Computed values

Heusler HfRu2Sn (space group Fm-3m) by PBEsol+DMFT -> Sommerfeld coefficient γ 0.680 mJ/(mol K²)
Zr2NiAg (space group Fm-3m) by PBEsol+DMFT -> Sommerfeld coefficient γ 13.980 mJ/(mol K²)
Mg3Ni5PdSb3 (space group Imm2) by PBEsol+DMFT -> Sommerfeld coefficient γ 12.60 mJ/(mol K²)
NiPt3 (space group P4/nmm), fixed IrPt3 cell by PBEsol+DMFT -> Sommerfeld coefficient γ 27.024 mJ/(mol K²)
V4CP2N (space group P-3m1) by PBEsol+DMFT -> Sommerfeld coefficient γ 14.432 mJ/(mol K²)
CoPt3 (space group Pm-3m) by PBEsol+DMFT -> Sommerfeld coefficient γ 80.20 mJ/(mol K²)
Fe6GaSn (space group P-6m2), on the lattice of Fe6GaGe by PBEsol+DMFT -> Sommerfeld coefficient γ 214.72 mJ/(mol K²)
Zr2RuIn (space group P4/mmm), 4 GPa by PBEsol+DMFT -> Sommerfeld coefficient γ 8.208 mJ/(mol K²)
TaFeGe (space group P63mc) by PBEsol+DMFT -> Sommerfeld coefficient γ 16.632 mJ/(mol K²)
Mn2B2Ge (space group Cmmm) by PBEsol+DMFT -> Sommerfeld coefficient γ 29.460 mJ/(mol K²)
Ba2NiSbO6 (space group Fm-3m) by PBEsol+DMFT -> Sommerfeld coefficient γ 11.44 mJ/(mol K²)
Co2PtNi (space group Pmma), 8 GPa by PBEsol+DMFT -> Sommerfeld coefficient γ 57.80 mJ/(mol K²)